When PdGeSb (P2_1/c, No. 14) is calculated with r²SCAN, the field gradient Vzz (Pd) is 2.57 ×10²¹ V/m², the field gradient's asymmetry (Pd) is 0.67, the quadrupole coupling size (Pd) is 41.1 MHz, the highest NQR line (Pd) is 11.5 MHz, the field gradient Vzz (Ge) is 12.3 ×10²¹ V/m² and the field gradient's asymmetry (Ge) is 0.80.
We ran r2SCAN+U on Rb2Fe(SO4)2·6H2O (P2_1/c, No. 14) and found that its field gradient Vzz (S) is -0.70 ×10²¹ V/m², its field gradient's asymmetry (S) is 0.48, its quadrupole coupling size (S) is 1.18 MHz and its highest NQR line (S) is 0.612 MHz.